DFT results

At the r2SCAN+rVV10 level, CdBeGe2As4 in I-4 shows a lattice thermal conductivity in its best direction at 300 K by the Boltzmann equation in r2SCAN of 15.31 W/(m K). According to r²SCAN, Ru4MgSr10O20 in I4/m (calculated at 600 K) has a lattice thermal conductivity within one 100 nm grain (a) of 2.1 W/(m K), a lattice thermal conductivity within one 100 nm grain (b) of 2.1 W/(m K) and a lattice thermal conductivity within one 100 nm grain (c) of 1.6 W/(m K). According to GGA-PBEsol, rhombohedral GeTe ((0001) plane strained biaxially by +0.5%) has an energy relative to the unstrained cell of 0.406 meV/atom and a mean in-plane stress, positive in tension of 0.495 GPa. According to r2SCAN+rVV10, GaRhCaBa in R3m has a states at the Fermi level per eV per atom of its element (Ba 5d) of 0.68, a states at the Fermi level per eV per atom of its element (Ca 3d) of 0.39, a states at the Fermi level per eV per atom of its element (Rh 4d) of 0.42, a states at the Fermi level per eV per atom of its element (Ga 4s) of 0.063 and a states at the Fermi level per eV per atom of its element (Ga 4p) of 0.65. At the r²SCAN level, Pt5ZrSi in P4/mmm shows a mean Bader basin volume (Zr) of 11.3 Å³, a mean Bader basin volume (Pt) of 18.4 Å³ and a mean Bader basin volume (Si) of 8.0 Å³. According to r²SCAN, Ir2MnW in P4/mmm has an absorption of a small sphere in water (400 to 700 nm) of 6.8 μm²/μm³ and an absorption of a small sphere in water (700 to 1350 nm) of 3.5 μm²/μm³. According to r2SCAN+rVV10, BaAuF in Cmcm has a volume of 23.9 Å³ per atom. At the r2SCAN+rVV10 level, ThPbTe3 in P2_1/m shows a volume of 34.5 Å³ per atom.